Computed values

AlBiSe (space group P21/m) (-2.4% uniaxial strain along [010]) was studied in HSE06+D3(BJ), where its theoretical smallest direct gap equals 0.940 eV, its energy relative to the unstrained cell equals 3.706 meV/atom and its uniaxial stress, positive in tension equals -1.761 GPa.
Within LMBJ, YAlWO6 (space group P312) is found to have a theoretical smallest direct gap of 4.635 eV.
Within GLLB-SC, wurtzite ZnSe (space group P63mc) (+3% uniaxial strain along [1-100], other dimensions held) is found to have a theoretical smallest direct gap of 2.134 eV. In the lab, unstrained ZnSe (wurtzite, P63mc) shows a band gap of 2.8 eV (0 K, direct).
In2Al2N3As (space group Cmm2) was studied in HSE12, where its theoretical smallest direct gap equals 0.244 eV.
Within HSE, In4AlN5 (space group R3m) (-4.5% uniaxial strain along [1-100]) is found to have a theoretical smallest direct gap of 0.848 eV, an energy relative to the unstrained cell of 15.67 meV/atom and a uniaxial stress, positive in tension of -7.303 GPa.
HfSiO$_4$ (space group F-43m, #216) was studied in LDA, where its theoretical smallest direct gap equals 4.700 eV.
tetragonal Cs4OBrI (space group I4mm) was studied in MGGAC, where its theoretical smallest direct gap equals 1.755 eV.
Within DSH, In3Al3Sb2As4 (space group P3m1) (-3% biaxial strain in the (11-20) plane) is found to have a theoretical smallest direct gap of 1.040 eV.
Within HSE, Ba$_2$Pd$_2$TeSeO$_{12}$ (space group C2, #5) is found to have a theoretical smallest direct gap of 3.343 eV and a hole mass (harmonic mean over directions) of 2.560 m_e.
hafnium tungsten oxide (HfW$_2$O$_8$) (space group P-3m1, #164) was studied in HSE06+D3(BJ), where its theoretical smallest direct gap equals 5.162 eV.
Na$_2$ZnSiS$_2$Se$_2$ (space group Fmm2, #42) ((010)-plane biaxial strain: +2.4%, cell clamped out of plane) was studied in HSE, where its theoretical smallest direct gap equals 2.487 eV.
Ca$_2$Si$_3$O$_8$ (space group C2/m, #12) was studied in LDA, where its theoretical smallest direct gap equals 4.709 eV.